Compound	Space group	Method	Result
Pd6TlTe2	I4mm	r²SCAN+rVV10	volume of the unit cell 340.4 Å³; number of atoms in the cell 18
Ca2VO4	I4/mmm	r2SCAN	volume of the unit cell 165.5 Å³; number of formula units Z 2
Sb2C4O5F12	C2/c	r²SCAN+rVV10	volume of the unit cell (Z = 4) 1243 Å³; volume per atom 13.51 Å³
AgAuIn3	P2/m	PBEsol	volume of the unit cell (10 atoms) 223.1 Å³
GeSiO4	Cmmm	PET-MAD-S 1.6 (machine-learned potential)	volume of the unit cell 102.5 Å³; number of formula units Z 2
Ba2PN3	Cmcm	PBEsol	volume of the unit cell 407.6 Å³; number of formula units Z 4
Ag2CuGaS4	I-42m	r2SCAN	volume of the unit cell 329.0 Å³; number of formula units Z 2
diamond-cubic Ge	Fd-3m	GFN1-xTB (tight binding)	volume of the unit cell (8 atoms) 195.1 Å³
Sn5Ge3Pb4	P3m1	PBEsol	volume of the unit cell 401.0 Å³; number of atoms in the cell 12
CsBrCl	I4/mmm	r²SCAN+rVV10	volume of the unit cell 475.9 Å³; number of atoms in the cell 12
LiRh6P4	P-6m2	r2SCAN	volume of the unit cell 149.4 Å³; number of formula units Z 1; volume per atom 13.58 Å³
MgPb3Te3Se	P1	MACE-MPA-0 (machine-learned potential)	volume of the unit cell (Z = 1) 254.8 Å³
Zr2S	P6_3/mmc	r²SCAN+SOC	volume of the unit cell 122.6 Å³; number of formula units Z 2; volume per atom 20.44 Å³
ordered Ga0.8Al0.2As	I-4	PBEsol	volume of the unit cell (20 atoms) 453.9 Å³; volume per atom 22.70 Å³
Y4NS3	Cmmm	MACE-MPA-0 (machine-learned potential)	volume of the unit cell (Z = 2) 314.4 Å³
CsNa2As	Pmmn	HSE06	volume of the unit cell (8 atoms) 272.0 Å³